LiSmSe₂ (R-3m, rhombohedral), carriers: both by a model fitted to full electron-phonon transport (PBEsol, on bands fitted to HSE06's) -> best power factor with electrons, as a mean over directions, by a model fitted to full matrix elements 11 μW/(cm K²), best power factor with holes, as a mean over directions, by a model fitted to full matrix elements 3.8 μW/(cm K²)